DFT results

1. a-Te<sub>36</sub>Ge<sub>30</sub>In<sub>19</sub>S<sub>15</sub>: r2SCAN with HSE06's shift (remark: a learned potential made the glass) RI at 1550 nm 4.267
2. a-Se<sub>68</sub>Ge<sub>18</sub>Ga<sub>14</sub>: r2SCAN with HSE06's shift (remark: a learned potential made the glass) RI at 1550 nm 2.483